At the r2SCAN level, Dy4Sb3 [I-43d] shows an energy of the highest-frequency phonon mode of 19 meV.